Computed values

Fe₂Rh₅Cu (I4/mmm); BEEF-vdW; formation energy: -0.01 eV per atom
ScCdIn2 (P4/mmm); DFT (r2SCAN); formation energy: -0.40 eV per atom
Sr₂CaO₃ (Fddd); DFT (r2SCAN); formation energy: -3.03 eV per atom
TaRh (P4/mmm); DFT (PBEsol); formation energy: -0.48 eV per atom